- Cu₂MgSiTe₄ [I-42m, tetragonal]: PBEsol unit-cell volume (Z = 2) 435.0 Å³
- Pb₅Se₆ [C2/m, monoclinic]: MACE-MPA-0 (machine-learned potential) cell volume 673.9 Å³, number of formula units Z 2
- VCo [P4/mmm]: PBE unit cell volume 23.42 Å³, number of atoms in the cell 2
- ordered Mg₁.₇₅Zn₀.₂₅Ge [P-43m, cubic]: r²SCAN conventional cell volume 251.7 Å³, number of atoms in the cell 12
- NiAs-type NbS: r²SCAN unit-cell volume 62.43 Å³, number of atoms in the cell 4
- FeSi-type PtGa: MACE-MPA-0 (machine-learned potential) conventional cell volume 121.7 Å³, number of atoms in the cell 8, volume per atom 15.21 Å³
- MgGa₂O₄ [R3m, rhombohedral]: r²SCAN unit cell volume (hexagonal axes, Z = 6) 430.1 Å³
- KLiSn4I10 [I422]: MACE-MPA-0 (machine-learned potential) unit cell volume 1277 Å³, number of formula units Z 2
- marcasite-type RuAs₂: PBE cell volume 103.1 Å³, number of atoms in the cell 6
- TcOCl₂ [C2/m, monoclinic]: r2SCAN+rVV10 unit-cell volume (Z = 4) 296.8 Å³, volume per atom 18.55 Å³
- In4AlAs4Bi [Cm]: PET-MAD-S 1.6+D3(BJ) (machine-learned potential) unit cell volume (Z = 2) 574.1 Å³
- diamond-cubic Ge [Fd-3m]: revPBE+D3 unit-cell volume (8 atoms) 183.2 Å³, volume per atom 22.90 Å³
- V3Cr [R-3m]: r²SCAN cell volume V (hexagonal axes, Z = 3) 156.6 Å³
- Ca3Cu3P2Sb [P-62m]: PBEsol conventional cell volume 163.9 Å³, number of formula units Z 1
- Cu3Ni2S12 [P2/m]: r2SCAN+rVV10 conventional cell volume (Z = 1) 280.0 Å³
- ordered Hg₀.₈Cd₀.₂Se [I-4m2, tetragonal]: r²SCAN unit-cell volume 588.2 Å³, number of atoms in the cell 20